Formula; Symmetry; Method; Result
FrSH; No. 87; r2SCAN+rVV10; unit cell volume (Z = 8) 641.5 Å³
BeGaAlTe4; No. 82; r2SCAN+rVV10; "conventional cell volume 399.3 Å³; number of atoms in the cell 14"
Sc2CoAlGe; No. 12; HSE06; "unit cell volume (Z = 4) 344.7 Å³; volume per atom 17.24 Å³"
HgZn8; No. 139; LDA; unit cell volume (18 atoms) 262.7 Å³
SnGeSiO6; P2; r2SCAN+rVV10; volume of the conventional unit cell (Z = 1) 154.7 Å³
CsRbGa2As2O7; No. 44; r²SCAN; unit cell volume (26 atoms) 494.8 Å³
HfZr3Al2; No. 164; r²SCAN; "conventional cell volume (6 atoms) 122.1 Å³; volume per atom 20.36 Å³"
Hf2SnSe4Te2; No. 156; r2SCAN+rVV10; unit-cell volume (Z = 1) 248.6 Å³